## AgHg2TlSe2S2 (Cm)
r²SCAN results
average of the 4 shortest interatomic distances from the Tl site: 2.629 Å